Calculated properties

Q: What does DFT (PBEsol) give for Zr3Mn3Ir3Si2Ge (Imm2)?
A: The cell volume V (Z = 2) is 341.6 Å³.